Simulation summary

Within DFT-PBEsol, rhombohedral Ge3Si3N8 (R3, #146) is found to have a volume of the conventional unit cell (hexagonal axes) of 437.9 Å³ and a number of formula units Z of 3. monoclinic ZrSn3SSe7 (Cm, #8) was studied in rev-vdW-DF2, where its unit cell volume equals 618.4 Å³ and its number of atoms in the cell equals 24.